First-principles data

Formula & Symmetry & Functional & States at the Fermi level [per eV per atom] \\
\hline
La$_{6}$Ge$_{2}$SiSe$_{3}$ & C2/m & r2SCAN+rVV10 & 0.16 \\
Hg2TaF6 & Cmmm & r2SCAN+rVV10 & 0.045 \\
Mn3O5F & P2/m & r2SCAN+U & 0.16 \\
Al$_{2}$TiSi & I4/mmm & DFT-r2SCAN & 0.45 \\
SnGa$_{4}$Ag & C2/m & DFT-r2SCAN & 0.35 \\
Ac4AuS7 & C2/m & r2SCAN+rVV10 & 0.034 \\
In$_{11}$Pd$_{6}$La$_{5}$ & Cmmm & DFT-r2SCAN & 0.34 \\